Calculated properties

crystal; symmetry; functional; result
Li2IrPdN; P4/mmm, no. 123; r²SCAN; "nearest-neighbour Ir–N distance 1.87 Å; nearest-neighbour Li–N distance 2.00 Å; nearest-neighbour Li–Pd distance 2.74 Å"
SrHfPt2; P4/mmm; r²SCAN; "nearest-neighbour Hf–Pt distance 2.80 Å; nearest-neighbour Sr–Pt distance 3.31 Å"
CsRb2KI4; P2/m; r2SCAN+rVV10; "nearest-neighbour Rb–I distance 3.59 Å; nearest-neighbour K–I distance 3.61 Å; nearest-neighbour Cs–I distance 3.74 Å"
Y3CrPt12; P4/mmm, no. 123; r²SCAN; "nearest-neighbour Cr–Pt distance 2.74 Å; smallest platinum–platinum separation d_min 2.74 Å; nearest-neighbour Y–Pt distance 2.87 Å"
LiSrPuCl6; P-31c, no. 163; r2SCAN+U; "nearest-neighbour Li–Cl distance 2.60 Å; nearest-neighbour Pu–Cl distance 2.73 Å; nearest-neighbour Sr–Cl distance 2.92 Å"
Sr2SnN2; Cmce, no. 64; r²SCAN; "nearest-neighbour Sn–N distance 2.07 Å; nearest-neighbour Sr–N distance 2.56 Å"
La5Rh15B4; P4/mmm, no. 123; r²SCAN; "nearest-neighbour Rh–B distance 2.06 Å; smallest rhodium–rhodium separation d_min 2.83 Å; nearest-neighbour La–Rh distance 2.91 Å"
BaIrB; P4/nmm, no. 129; r2SCAN+rVV10; "nearest-neighbour Ir–B distance 2.13 Å; nearest-neighbour Ba–Ir distance 3.38 Å"